Simulation summary

r2SCAN predicts that Sc6GeS3 (space group C2/m, no. 12) has a magnetic moment of 0.00 μB per formula unit.